First-principles data

Ti2Pd2AlSb in I-42d, Ti vacancy defect (VTi), growth conditions giving the lowest defect formation energy; r2SCAN with HSE06 band edges (remark: further charges may be stable); defect formation energy with E_F halfway between the VBM and CBM 2.86 eV
TaIr5 in Cmmm; LDA; formation energy -0.44 eV/atom
amorphous In2O3, Ca on In's site; HSE06 (remark: this method missed its lab check; a learned potential made the glass; often inside a band); std. dev. over sites, vertical level vs. VBM, 0 → -1 0.09 eV
UBrCl4 in P-1; HSE06; theoretical smallest direct gap 2.66 eV
tin (100)/Al-terminated 211 MAX-structured Ti2AlN (0001) stack; r2SCAN+rVV10; interfacial cleavage energy 1.55 J m⁻²; W_ad (capped at 2γ_metal) 1.19 J m⁻²; θ_c 0 deg; interfacial distance 2.57 Å
Zn3SeTe2 (10-10) surface in P63mc, 3.6 Å thick film; PBEsol; surface electron affinity (EA) 3.44 eV
Na2C6O4Br2·4H2O in P-1, negative charge carriers (e⁻); HSE06 with spin–orbit coupling (remark: The electrons are so heavy that they may hop rather than move in bands, which the calculation assumes); (PF/τ)_max (300 K) 2.4 ×10¹⁰ W/(m K² s); (PF/τ)_max (600 K) 1.7 ×10¹⁰ W/(m K² s); (PF/τ)_max (900 K) 1.3 ×10¹⁰ W/(m K² s)
Ba7Ti(BO3)6 in R-3; r2SCAN with spin–orbit coupling; r2SCAN+SOC band gap 3.07 eV
La2AgC2 in C2/c; r2SCAN; ε_2 at 3 eV excluding the intraband (Drude) term 6.0; ε_2 at 5 eV excluding the intraband (Drude) term 6.2
BaCaSn in Pnma; HSE06 with spin–orbit coupling; thermopower S (undoped, T = 300 K) -376 uV/K; thermopower S (undoped, T = 600 K) -258 uV/K; thermopower S (undoped, T = 900 K) -204 uV/K
rutile stannic oxide in P42/mnm, F-F pair (FO–FO); HSE06; E_b (isolated defects minus complex) for Fermi energy at the valence band edge -0.24 eV; E_b (isolated defects minus complex) for Fermi energy at mid-gap -0.24 eV; E_b (isolated defects minus complex) for Fermi energy at the conduction band edge -0.24 eV; E_b (isolated defects minus complex) for neutral defects -0.24 eV
CaNpO4 in C2/m; r2SCAN+rVV10; shear modulus 64 GPa; tensile modulus 167 GPa
SrSnV2O8 in C2/c, Li atom occupying a Sr lattice site (Li_Sr), growth conditions giving the lowest defect formation energy; r2SCAN with HSE06 band edges (remark: further charges may be stable); formation energy in the 0 charge state with the Fermi level at the valence band maximum 2.48 eV; formation energy in the -1 charge state with the Fermi level at the valence band maximum 3.71 eV
Ni3Fe2Ti(PO4)6 in R3; r2SCAN+U; mean atomic volume 11.8 Å3/atom
ordered PbZr0.5Ti0.5O3 in P4mm; r2SCAN; vibrational free energy at 50 K 54 meV atom⁻¹; vibrational free energy at 100 K 50 meV atom⁻¹; vibrational free energy at 200 K 36 meV atom⁻¹; vibrational free energy at 298 K 12 meV atom⁻¹; vibrational free energy at 600 K -97 meV atom⁻¹; vibrational free energy at 1000 K -299 meV atom⁻¹
NiPdSi2 in P21/m; r2SCAN; elastic stiffness C11 272 GPa; elastic stiffness C12 150 GPa; elastic stiffness C13 111 GPa; elastic stiffness C22 213 GPa; elastic stiffness C23 152 GPa; elastic stiffness C33 243 GPa
GeSiS4 in I-4, interstitial Ge, in the growth that favours it most; r2SCAN with HSE06 band edges (remark: further charges may be stable); defect formation energy with E_F halfway between the VBM and CBM 1.93 eV
Ca6NiN5 in P63/mcm; r2SCAN and HSE06; static dielectric constant 13.9
Y6MnBi2 in P-62m; Meep, on r2SCAN; wire-grid PER at 193 nm 16.6 dB; TM transmittance of the wire-grid polarizer at 193 nm 28 %
KCdZn2(BO3)2F in P-31c, 300 K; r2SCAN; κ_L 1.7 W/mK; polycrystalline lattice thermal conductivity (100 nm grain size) 1.5 W/mK; lattice thermal diffusivity (D_lat) 0.73 mm²/s; constant-volume heat capacity 2.32 MJ/(m³ K)
BiGaCrO6 in P42nm; r2SCAN; shear modulus 79.1 GPa; tensile modulus 210 GPa; Poisson's coefficient ν 0.33; density 7.19 g cm⁻³; bulk modulus 200 GPa; A_U 1.7
V2SiO7 in P63/m; r2SCAN; avg. Bader vol. (V) 7.7 Å^3; avg. Bader vol. (Si) 2.5 Å^3; avg. Bader vol. (O) 15.9 Å^3
KNdPdO3 in C2/m; r2SCAN with spin–orbit coupling (remark: The undoped crystal's own electrons and holes change the coefficient by 10 μV/K or more up to 10¹⁸ per cm³ at 600 K and up to 10²⁰ at 900 K, and the second set's often at heavier doping and lower temperature too. Those values, of which some even have their sign reversed, hang on the gap, and on giving electrons and holes the same relaxation time. r2SCAN usually makes a gap too narrow. In the DFT code and without spin-orbit coupling, HSE06 gives these bands a gap of 2.35 eV); σ/τ in the direction of maximum conductivity at zero doping and T = 600 K 0.027 ×10¹⁸ per Ω m s; σ/τ in the direction of maximum conductivity at zero doping and T = 900 K 0.67 ×10¹⁸ per Ω m s; second-largest principal value of intrinsic σ/τ at 600 K 0.00029 ×10¹⁸ per Ω m s; second-largest principal value of intrinsic σ/τ at 900 K 0.0058 ×10¹⁸ per Ω m s; undoped electrical conductivity over relaxation time along the third principal axis at 600 K 0.00013 ×10¹⁸ per Ω m s; undoped electrical conductivity over relaxation time along the third principal axis at 900 K 0.0029 ×10¹⁸ per Ω m s
ScPt2Ga in P63/mmc; HSE06; lowest optical phonon frequency at Γ (imaginary shown as negative) 59.33 1/cm
K4CdPd3O8 in C2/m; r2SCAN; conduction-band effective mass at 5° from [10−1] 1.2 mₑ; electron effective mass along the b axis 2.0 mₑ; m_e* at 25° from the ab-plane normal 2.8 mₑ
In2AlSb3 in I-4m2, negative charge carriers (e⁻); HSE06 with spin–orbit coupling; maximum power factor divided by relaxation time at 300 K with a Seebeck coefficient magnitude of at least 100 μV/K 0.85 ×10¹⁰ W/(m K² s)
Fe3Co4Zn in P4/mmm; r2SCAN; density of electronic states at ε_F 0.61 per eV per atom
Tl3La2UTe6 in C2/m; r2SCAN+rVV10; m*_DOS (electrons) 2.3 mₑ; effective density of states for electrons at T = 300 K 8.5e+19 per cm³; energy separation to the next conduction band of the same spin 0.03 eV; m_h 18 mₑ; hole DOS effective mass 11 mₑ; N_V (300 K) 8.7e+20 per cm³
Zr2ZnAs in P4/nmm; r2SCAN (remark: the magnetic order is undecided); magnetic moment per atom 0.06 Bohr magnetons per atom
ordered In0.5Ga0.5As in Pmm2, neutral In antisite on the As site (InAs) (next to 4 Ga), vs. pure elements, 24 atoms/cell; PBEsol; defect formation energy 2.02 eV
GeAs in I4mm; r2SCAN; ε_2 at 3 eV excluding the intraband (Drude) term 22; ε_2 at 5 eV excluding the intraband (Drude) term 8.9
C8H8N4O2S in Cc; r2SCAN+rVV10 shifted to the HSE06 gap; static index of refraction (electronic only) 1.76; optical permittivity ε_opt 3.09; real refractive index (589 nm) 1.80; Δn(λ → ∞) 0.269; birefringence Δn at 589 nm 0.298; reciprocal dispersive power 27